Compound  Symmetry  Functional  Calculated smallest direct gap [eV]
tetragonal ordered Ge0.9Si0.1  I-4m2  HSE  0.980